Compound	Method	Wetting angle [°]	Vertical distance across the interface [Å]
Cr(110) on TaN(001) (rock salt structure)	r2SCAN+rVV10	86	2.26